DFT results

Formula  Space group  Case  Functional  Remark  Result
monoclinic SnRuS  P2₁/c  (010) face, SnS-terminated, with Ru beneath  r²SCAN  -  γ_surf 0.80 J/m^2
TcHICl6  P1  -  r²SCAN+rVV10  -  energy above the convex hull 35 meV per atom; E_coh 2.77 eV/atom; crystal density 2.93 g/cm^3; E_form (SOC) -0.741 eV/atom
MgCr3VS8  R3m  -  r²SCAN  -  unit cell dimension a 7.086 Å; c 16.82 Å; crystal density 3.322 g/cm^3; mean nearest-neighbour distance 2.331 Å
chalcopyrite GaAlAs₂  -  gallium-site thulium, at the defect's most favorable μ limit  r²SCAN with HSE06 band edges  -  energy of formation for net charge 0 with the electron chemical potential at the VBM 1.96 eV
monoclinic TiPt₂Zn₂  C2/m  (110) face, 9.8 Å thick  HSEsol  doubtful: it includes the strain energy of another functional's geometry  γ_surf 2.35 J/m^2
tetragonal Ta₂VFe  P4/mmm  (110) face, 6.5 Å thick  GGA-PBEsol  -  net spin moment 0.31 μB per atom
hexagonal CaAuIn  P6̄2m  -  r²SCAN  -  minimum gold–indium bond distance d_min 2.86 Å; minimum calcium–gold bond distance d_min 3.12 Å
Sr2RhSnO6  P21/c  -  r²SCAN  -  critical temperature for antiferromagnetic order 21 K; T_MFA 30 K; Curie-Weiss temperature θCW 22 K; magnon energy bandwidth 22 meV; spin-wave velocity vsw (maximum) 4.2 km s⁻¹; magnon velocity (minimum) 1.4 km s⁻¹